According to r2SCAN, NpO3 (space group Pnma) has a magnetic moment of 0.00 μB per formula unit.
At the r²SCAN+rVV10 level, Al2Zn3Te6 (space group C2) shows a magnetic moment of 0.00 μB per formula unit.
At the r²SCAN+rVV10 level, Au2BaS2 (space group I4_1/amd) shows a magnetic moment of 0.00 μB per formula unit.
At the PBE level, Zn4Mn3W (space group P4/mmm) (remark: another spin order may be lower) shows a magnetic moment of 9.22 μB per formula unit.
At the HSE06 level, NiPt2Nb (space group C2/m) (remark: another spin order may be lower) shows a magnetic moment of 1.04 μB per formula unit.
According to r2SCAN, Ba2GeS4 (space group Pnma) has a magnetic moment of 0.00 μB per formula unit.
At the PBEsol level, Ni2GeSi (space group P2_1/m) shows a magnetic moment of 0.00 μB per formula unit.
According to r2SCAN, Pd3Pt6Ag (space group P-3m1) has a magnetic moment of 2.03 μB per formula unit.
At the LDA+SOC level, Pu2Pd2In (space group P4/mbm) (remark: not the ground state) shows a magnetic moment of 9.33 μB per formula unit.
According to PBE, Li2CuAl2 (space group I41/amd) has a magnetic moment of 0.00 μB per formula unit.
According to r²SCAN+rVV10, AlSiSe3 (space group P-31m) has a magnetic moment of 0.00 μB per formula unit.
According to r2SCAN, Sn2Os2Hf3 (space group I4/mmm) has a magnetic moment of 0.00 μB per formula unit.
According to r2SCAN, Sc5O4N2 (space group Cmcm) has a magnetic moment of 0.00 μB per formula unit.
At the PBEsol level, CsK2MnO4 (space group I-42m) (remark: other calculations of this phase find no net moment) shows a magnetic moment of 2.0 μB per formula unit.
At the r2SCAN level, B33 PtZr shows a magnetic moment of 0.00 μB per formula unit.
According to r²SCAN+rVV10, VHgO3 (space group P-1) has a magnetic moment of 0.00 μB per formula unit.
At the r2SCAN level, In3Mn2Hf3 (space group P-62m) shows a magnetic moment of 4.87 μB per formula unit.
According to HSE06, MnLiSiO4 (space group Pc) has a magnetic moment of 4.00 μB per formula unit.
At the r2SCAN level, K2Ni2CrSe4 (space group C2/m) shows a magnetic moment of 0.00 μB per formula unit.
At the r²SCAN+rVV10 level, BrF5 (space group Cmc2_1) shows a magnetic moment of 0.00 μB per formula unit.
At the PBEsol level, Cd2Fe3Ge (space group R-3m) (remark: another spin order may be lower) shows a magnetic moment of 6.15 μB per formula unit.
According to r²SCAN+rVV10, C10H14FeN4O12 (space group P-1) (remark: another spin order may be lower) has a magnetic moment of 4.00 μB per formula unit.
According to r2SCAN, NiMo9Si6 (space group I-42m) has a magnetic moment of 0.00 μB per formula unit.
At the r2SCAN level, Nb2La3Ge2 (space group Pmmm) shows a magnetic moment of 1.00 μB per formula unit.
At the r²SCAN+rVV10 level, SnBaTl2Te4 (space group Pnma) shows a magnetic moment of 0.00 μB per formula unit.
According to r2SCAN, InPd6Fe (space group P4/mmm) has a magnetic moment of 4.61 μB per formula unit.
According to r²SCAN+rVV10, Mo5W8Te26 (space group Ama2) has a magnetic moment of 0.00 μB per formula unit.
At the r2SCAN level, Ru5NiZr6 (space group Immm) shows a magnetic moment of 0.00 μB per formula unit.
According to r2SCAN, AlReFe2 (space group P4/mmm) has a magnetic moment of 0.00 μB per formula unit.
At the r²SCAN+D4 level, 1T-GeS2 (space group P-3m1) shows a magnetic moment of 0.00 μB per formula unit.
According to r2SCAN, CoLi2O2 (space group P-4m2) has a magnetic moment of 0.00 μB per formula unit.
At the r2SCAN level, WTa8Ti7C16 (space group P-1) shows a magnetic moment of 0.00 μB per formula unit.